{"formula": "ordered Sn0.75Ge0.25Te", "sg": "R3m", "case": "lithium interstitial", "xc": "the study of a defect (r²SCAN+rVV10, against HSE06's band edges)", "interstitial's formation energy in mid-gap, from its element [eV]": -0.53}